Computed values

HSE06+D3 run on SrMg2N2 in P-3m1 finished: magnetic moment = 0.00 μB/formula unit